Calculated properties

formula	space group	functional	remark	result
VZrO4	P2/c	Boltzmann equation in r2SCAN	without scattering by spins	ratio of largest to smallest principal lattice thermal conductivity at 300 K from the phonon Boltzmann equation at the r²SCAN level 1.71; lattice thermal conductivity along the least conductive direction at 300 K (r2SCAN) 6.31 W m⁻¹ K⁻¹; lattice thermal conductivity (κ_xx + κ_yy + κ_zz)/3 at 300 K (r2SCAN, BTE) 8.77 W m⁻¹ K⁻¹
Ga2AgNaO4	I-4	Boltzmann equation in r2SCAN	-	ratio of largest to smallest principal lattice thermal conductivity at 300 K from the phonon Boltzmann equation at the r²SCAN level 1.18; lowest principal lattice thermal conductivity at 300 K from the phonon Boltzmann equation with r2SCAN force constants 2.96 W m⁻¹ K⁻¹; r2SCAN average phonon linewidth-to-frequency ratio at 300 K 3.1 %; lattice thermal conductivity (κ_xx + κ_yy + κ_zz)/3 at 300 K (r2SCAN, BTE) 3.31 W m⁻¹ K⁻¹
ZrCuSiAs-type ZnLaAsO	-	Boltzmann equation in r2SCAN	-	ratio of largest to smallest principal lattice thermal conductivity at 300 K from the phonon Boltzmann equation at the r²SCAN level 2.43; lowest principal lattice thermal conductivity at 300 K from the phonon Boltzmann equation with r2SCAN force constants 3.16 W m⁻¹ K⁻¹; r2SCAN average phonon linewidth-to-frequency ratio at 300 K 2.0 %; lattice thermal conductivity (κ_xx + κ_yy + κ_zz)/3 at 300 K (r2SCAN, BTE) 6.17 W m⁻¹ K⁻¹
In2SnTe	I-42d	Boltzmann equation in r2SCAN	without scattering by electrons	ratio of largest to smallest principal lattice thermal conductivity at 300 K from the phonon Boltzmann equation at the r²SCAN level 1.07; lattice thermal conductivity along the least conductive direction at 300 K (r2SCAN) 3.99 W m⁻¹ K⁻¹; lattice thermal conductivity (κ_xx + κ_yy + κ_zz)/3 at 300 K (r2SCAN, BTE) 4.18 W m⁻¹ K⁻¹
LaSiH	Cmcm	Boltzmann equation in r2SCAN	without scattering by electrons; metallic, and in good metals electrons carry most of the heat; the lattice part leaves out scattering by electrons, so may be too high	ratio of largest to smallest principal lattice thermal conductivity at 300 K from the phonon Boltzmann equation at the r²SCAN level 1.86; lowest principal lattice thermal conductivity at 300 K from the phonon Boltzmann equation with r2SCAN force constants 10.95 W m⁻¹ K⁻¹; average κ_L (r2SCAN, 300 K) 15.67 W m⁻¹ K⁻¹
Pt3CoO6	Cmmm	Boltzmann equation in r2SCAN	without scattering by spins	ratio of largest to smallest principal lattice thermal conductivity at 300 K from the phonon Boltzmann equation at the r²SCAN level 1.73; lowest principal lattice thermal conductivity at 300 K from the phonon Boltzmann equation with r2SCAN force constants 19.39 W m⁻¹ K⁻¹; average κ_L (r2SCAN, 300 K) 25.25 W m⁻¹ K⁻¹
V2MgO5	Cmcm	Boltzmann equation in r2SCAN	without scattering by spins	ratio of largest to smallest principal lattice thermal conductivity at 300 K from the phonon Boltzmann equation at the r²SCAN level 1.46; lowest principal lattice thermal conductivity at 300 K from the phonon Boltzmann equation with r2SCAN force constants 4.76 W m⁻¹ K⁻¹; average κ_L (r2SCAN, 300 K) 6.2 W m⁻¹ K⁻¹
orthorhombic TiGd2O5	-	Boltzmann equation in r2SCAN	without scattering by spins	ratio of largest to smallest principal lattice thermal conductivity at 300 K from the phonon Boltzmann equation at the r²SCAN level 1.78; lattice thermal conductivity along the least conductive direction at 300 K (r2SCAN) 5.25 W m⁻¹ K⁻¹; lattice thermal conductivity (κ_xx + κ_yy + κ_zz)/3 at 300 K (r2SCAN, BTE) 6.71 W m⁻¹ K⁻¹
BiGd3O3	C2/m	Boltzmann equation in r2SCAN	without scattering by spins	ratio of largest to smallest principal lattice thermal conductivity at 300 K from the phonon Boltzmann equation at the r²SCAN level 2.03; lowest principal lattice thermal conductivity at 300 K from the phonon Boltzmann equation with r2SCAN force constants 1.74 W m⁻¹ K⁻¹; average κ_L (r2SCAN, 300 K) 2.5 W m⁻¹ K⁻¹
Sc25Pt4Au21Sn21Sb4	R3m	Boltzmann equation in r2SCAN+rVV10	-	ratio of largest to smallest principal lattice thermal conductivity at 300 K from the phonon Boltzmann equation at the r²SCAN level 1.15; lowest principal lattice thermal conductivity at 300 K from the phonon Boltzmann equation with r2SCAN force constants 7.69 W m⁻¹ K⁻¹; average phonon linewidth-to-frequency ratio at 300 K from the Boltzmann transport equation with r2SCAN 0.62 %; isotropically averaged lattice contribution to the thermal conductivity at 300 K (vdW-corrected r2SCAN) 8.1 W m⁻¹ K⁻¹